Within r2SCAN, Hf1 O3 Sr1 [Pnma, No. 62] is found to have a CB to CB+1 separation ΔE at the CBM k-point of 0.04 eV, a closest approach in energy of the top valence band to the next lower band around the VBM of 0.00 eV, a minimum eigenvalue of the hole effective-mass tensor of 3.19 m0, a m_h* along the heaviest direction of 4.07 m0, a magnitude of the exchange splitting of the valence band edge of 0.00 eV and a separation ΔE between the top valence band and the next lower band at the hole band edge of 0.04 eV.